According to HSE06+D3, C₁₄H₂₄Pb₂ in C2/m has a conventional cell volume of 889.6 Å³ and a number of atoms in the cell of 80.

At the MACE-MPA-0 (machine-learned potential) level, HfSiO₄ in Fmmm shows a conventional cell volume (48 atoms) of 1151 Å³.

According to PET-OMAD-S (machine-learned potential), Ba₂SrSi₆ in P3̄m1 has a conventional cell volume of 214.8 Å³ and a number of atoms in the cell of 9.

According to HISS, Ta₂WO₈ in Cm has a conventional cell volume of 298.5 Å³, a number of formula units Z of 2 and a volume per atom of 13.57 Å³.

According to HSE, SrCaF₄ in I4₁/amd has a conventional cell volume of 359.2 Å³ and a number of formula units Z of 4.

According to r2SCAN+U, GdFeTiO₅ in Pbam has a conventional cell volume (Z = 4) of 375.7 Å³ and a volume per atom of 11.74 Å³.

According to CHGNet 0.3.0 (machine-learned potential), Ca₂CuO₃ in Immm has a conventional cell volume of 153.7 Å³ and a number of atoms in the cell of 12.

At the GGA-PBEsol level, HfAlCN in P3m1 shows a conventional cell volume (Z = 1) of 44.07 Å³.